| compound | symmetry | system | theory | result |
|---|---|---|---|---|
| CrF₃O₄Ta | Cc, #9 | - | r2SCAN meta-GGA | total magnetic moment per atom 0.00 Bohr magnetons per atom |
| kesterite BeCu₂Se₄Sn | - | - | HSE06 + spin-orbit coupling | undoped a-axis Seebeck coefficient at 600 K -604 uV/K; undoped a-axis Seebeck coefficient at 900 K -376 uV/K; Sc (undoped, 600 K) -447 uV/K; Sc (undoped, 900 K) -187 uV/K |
| Cl₈MnSr₂Tl | P2/m, #10 | - | r2SCAN+U+rVV10 | average volume per atom 29.7 Å³/atom |
| Pt₆Y₅ | Cmmm, #65 | - | r2SCAN meta-GGA | reflectivity at 450 nm 50 %; reflectivity at 550 nm 49 %; reflectivity at 633 nm 42 %; reflectivity at 650 nm 42 % |
| cesium hexachloroplatinate (111) [Fm3̄m]/SnF₃ (111) [Fm3̄m] heterointerface | - | - | r2SCAN+rVV10 with HSE06 band edges | valence band offset (film relative to the substrate) -0.36 eV; conduction band offset (film relative to the substrate) -1.18 eV |
| Cu3PSe2S2 | Fmm2 | - | r2SCAN meta-GGA | calculated band-gap energy 0.62 eV |
| B2 CuSc | Pm3̄m, #221 | - | the RPA on formation and cohesion (on r2SCAN's orbitals) | RPA formation energy -0.27 eV/atom; atomisation energy per atom within the random phase approximation (RPA) 3.86 eV/atom |
| Au₃NiSc₄ | P4/mmm, #123 | - | r2SCAN meta-GGA | ρ_calc 9.34 g/cm³; energy above the convex hull of competing phases 17 meV atom⁻¹; E_coh 4.63 eV/atom; DOS(EF) 0.63 per eV per atom |
| rhombohedral β-CCuNS | - | interstitial N (Nᵢ), μi fixed by the host's decomposition phases | r2SCAN with HSE06 band edges | energy of formation for net charge +1 with the electron chemical potential at the VBM 2.96 eV; energy of formation for net charge -2 with the electron chemical potential at the VBM 6.02 eV; energy of formation for net charge -3 with the electron chemical potential at the VBM 8.33 eV |
| Al₄La₂PdZn₃ | P4̄m2, #115 | - | r2SCAN meta-GGA | average Bader volume of La 22.9 Å3; average Bader volume of Pd 26.9 Å3; average Bader volume of Zn 23.2 Å3; average Bader volume of Al 14.1 Å3 |
| Ti5Sn4 | P63/mcm | - | r2SCAN meta-GGA | shortest Ti–Sn distance 2.75 Å; nearest-neighbour spacing d(Ti–Ti) 2.84 Å |
| B₃CaLaN₆Th | P1̄, #2 | - | HSE06 hybrid DFT | calculated band-gap energy 2.99 eV |